Calculated properties

We ran BEEF-vdW on the indium hafnium zirconium nitride InHf2Zr3N4 in C2/m and found that its volume of the unit cell (Z = 2) is 295.5 Å³.
When Mg16AuAl12 in Cm is calculated with r²SCAN, the unit cell volume (58 atoms) is 1128 Å³.
When the hafnium cadmium boride Hf3CdB4 in P-6m2 is calculated with r²SCAN, the volume of the unit cell (16 atoms) is 205.3 Å³.
When the ruthenium manganese germanide Ru2MnGe in Fm-3m is calculated with BEEF-vdW, the conventional cell volume (16 atoms) is 218.4 Å³.
We ran r²SCANh on MgGeO3 in R3c and found that its cell volume V (hexagonal axes) is 280.5 Å³, its number of atoms in the cell is 30 and its volume per atom is 9.350 Å³.
When intermetallic La3Ni2PtAl3 in P-62m is calculated with r²SCAN, the unit-cell volume (9 atoms) is 185.8 Å³ and the volume per atom is 20.64 Å³.
We ran r²SCAN on CdHg3STe3 in Pmm2 and found that its unit cell volume is 262.5 Å³ and its number of atoms in the cell is 8.
When the cesium zinc tin silicide Cs4Zn2SnSi in Amm2 is calculated with LDA, the unit cell volume is 593.2 Å³, the number of atoms in the cell is 16 and the volume per atom is 37.07 Å³.